First-principles data

r²SCAN+rVV10 predicts that Ra5SnI5 (C2/m) has an energy above the hull (EAH) of 49 meV atom⁻¹, an E<sub>coh</sub> per atom of 3.27 eV per atom, a DOS at E<sub>F</sub> of 0.36 per eV per atom, an unrenormalised electronic heat capacity coefficient of 9.5 mJ/(mol K²), a density of 5.54 g/cm³ and a formation enthalpy with spin-orbit coupling of -1.523 eV per atom. r2SCAN predicts that MgAlB<sub>14</sub> (aluminum magnesium boride) (No. 74) has an energy above the hull (EAH) of 28 meV atom⁻¹, an E<sub>coh</sub> per atom of 5.85 eV per atom, a DOS at E<sub>F</sub> of 0.07 per eV per atom, an unrenormalised electronic heat capacity coefficient of 2.7 mJ/(mol K²) and a density of 2.73 g/cm³. In the lab, it shows a density of 2.64 g/cm³ (orthorhombic, polycrystal, water displacement). PBEsol+DMFT gives PtPdSn (No. 12) an electronic heat capacity coefficient of 3.069 mJ/(mol K²). r2SCAN gives Ir<sub>3</sub>AuZn<sub>4</sub> (No. 139) an energy above the hull (EAH) of 29 meV atom⁻¹, an E<sub>coh</sub> per atom of 4.05 eV per atom, a DOS at E<sub>F</sub> of 0.35 per eV per atom, an unrenormalised electronic heat capacity coefficient of 6.56 mJ/(mol K²), a density of 15.43 g/cm³ and a formation enthalpy with spin-orbit coupling of -0.204 eV per atom.